* CdBeSeTe (P3m1): DFT (PBE) lowest optical phonon at the zone centre (negative if imaginary) 49.48 cm⁻¹
* LaPd₂Sb₂ (P4/nmm, No. 129): DFT (r2SCAN) formation energy -0.95 eV per atom
* CsBiS₂ (R3̄m, No. 166): r2SCAN+rVV10 density 5.60 g/cm³, energy above competing phases -27 meV/atom, cohesive energy 3.30 eV/atom
* ZrRuSn (P6̄2m, No. 189), element: Sn: PBEsol, harmonic root-mean-square displacement of Sn along one axis at 298 K by PBEsol 0.071 Å
* zinc-blende CdSe, at 4 GPa: LDA+SOC calculated band gap 0.42 eV; vs measured: CdSe (sphalerite, F-43m) at ambient pressure: band gap = 1.7 eV (300 K, direct)
* LiCaSb (F4̄3m, No. 216): r2SCAN+rVV10 lowest optical vibration at Γ 188 cm⁻¹, highest vibration at Γ, with the longitudinal shift 268 cm⁻¹
* monoclinic double perovskite La₂CoFeO₆: DFT (r2SCAN) density 7.00 g/cm³, energy above competing phases 33 meV/atom, cohesive energy 6.09 eV/atom, states at Fermi level 0.08 per eV per atom
* TlRhTe₂ (R3̄m, No. 166), no spin: DFT (r2SCAN) density 8.65 g/cm³, cohesive energy 3.38 eV/atom, states at Fermi level 0.541 per eV per atom
* GaAl2P2As (I-4m2): mBJ hole mass (harmonic mean over directions) 0.336 m_e
* HgGaCl₄ (C2/m, No. 12): rev-vdW-DF2 density 3.81 g/cm³, energy above competing phases 33 meV/atom
* Sc₄C₃ (I4̄3d, No. 220): hybrid DFT (HSE06) calculated least direct gap 1.03 eV, density 3.85 g/cm³, energy above competing phases -39 meV/atom
* SnSe, doped with 10^20.3 cm⁻³ Na, grown at 700 °C with anion share 1: HSE (33% exact exchange) defect energies in mass action log10 of the holes per cm³ 20.30, supersaturation 0.0858 eV
* L12 TiIr₃ (Pm3̄m, No. 221): DFT (r2SCAN) magnetic moment 0.00 μB per atom
* Ge2Si3 (C2/m), (001) surface, 10.6 Å film, hydrogen-capped: PBE0@PBE calculated smallest direct gap 2.442 eV
* Mn₂FeO₆ (P2₁/c, No. 14): r2SCAN+U largest atomic moment 3.29 μB, magnetisation 0.00 T, lead of parallel spins over the best other order -29 meV per magnetic atom
* LiLaSn (P6₃mc, No. 186): DFT (r2SCAN) magnetic moment 0.00 μB per atom